Calculated properties

Crystal & Symmetry & Theory & Remark & Result \\
\hline
tetragonal NaCaMg4Cr4Si5O24As & No. 120 & r2SCAN+U & - & cell volume V (160 atoms) 1635 Å³ \\
tetragonal GaPdLaN & No. 129 & DFT (LDA) & - & unit cell volume 133.9 Å³; number of atoms in the cell 8 \\
rhombohedral thallium arsenic selenide & No. 160 & DFT (r2SCAN) & - & cell volume (hexagonal axes, Z = 3) 631.5 Å³ \\
orthorhombic Ag3Ni5 & No. 65 & HSE12s & doubtful: it relaxed to a cell whose proportions differ from the given one's by over 8% & unit cell volume (16 atoms) 234.8 Å³ \\
B3 beryllium telluride & - & DFT-PBEsol & - & unit cell volume 176.3 Å³; number of atoms in the cell 8 \\
monoclinic Zn3MgHg2S6 & No. 6 & DFT (r2SCAN) & - & conventional cell volume 265.5 Å³; number of atoms in the cell 12; volume per atom 22.12 Å³ \\
triclinic Ga23SbB8N32 & No. 1 & hybrid DFT (HSE06) & - & cell volume V (Z = 1) 675.8 Å³ \\
trigonal Mg2ThGe2 & No. 164 & r2SCAN+rVV10 & - & volume of the conventional unit cell 119.5 Å³; number of formula units Z 1; volume per atom 23.91 Å³ \\